Calculated properties

ScAl3C3 (#194), antisite Al on the C sublattice (Al_{C}), site 4f at 1/3 2/3 0.09, in the growth that favours it most | r2SCAN with HSE06 band edges (remark: further charges may be stable) | formation energy with the Fermi level at midgap 4.51 eV
wurtzite GaN (P63mc), Pb on Ga's site, in the growth that favours it most | r2SCAN with HSE06 band edges | formation energy with the Fermi level at midgap 3.44 eV
MgTa2O6 (#60), vacancy on the O sublattice (V_{O}), site 8d at 0.08 0.12 0.59, in the growth that favours it most | r2SCAN with HSE06 band edges | formation energy with the Fermi level at midgap 0.00 eV
wurtzite ZnTe (P63mc), I on Te's site, in the growth that favours it most | r2SCAN+rVV10 with HSE06 band edges | formation energy with the Fermi level at midgap 0.82 eV
ZnInGaO4 (R3m), Er on Ga's site, in the growth that favours it most | r2SCAN with HSE06 band edges | formation energy with the Fermi level at midgap 1.05 eV
Y6TeO12 (#148), interstitial H (H_{i}), in the growth that favours it most | r2SCAN with HSE06 band edges (remark: further charges may be stable) | formation energy with the Fermi level at midgap 0.62 eV
Ag2CdGeTe2Se2 (#42), vacancy on the Se sublattice (V_{Se}), in the growth that favours it most | r2SCAN+rVV10 with HSE06 band edges (remark: further charges may be stable) | formation energy with the Fermi level at midgap 1.51 eV
filled skutterudite CeFe4P12 (Im-3), Si on P's site, in the growth that favours it most | r2SCAN with HSE06 band edges | formation energy with the Fermi level at midgap 0.69 eV
orthorhombic LaInO3 (Pnma), O vacancy, site 4c at 0.46 0.25 0.61, in the growth that favours it most | r2SCAN with HSE06 band edges (remark: further charges may be stable) | formation energy with the Fermi level at midgap 0.67 eV
spinel Si3N4, Si-site Ti (Ti_{Si}), site 8a at 0.12 0.12 0.12, in the growth that favours it most | r2SCAN with HSE06 band edges | formation energy with the Fermi level at midgap 1.95 eV
YAl3N4 (Cm), Si on Al's site, site 2a at 0.24 0 0.89, in the growth that favours it most | r2SCAN with HSE06 band edges | formation energy with the Fermi level at midgap -0.24 eV
MgGa2SnAs4 (#121), Ga-site Si (Si_{Ga}), in the growth that favours it most | r2SCAN+rVV10 with HSE06 band edges | formation energy with the Fermi level at midgap 0.20 eV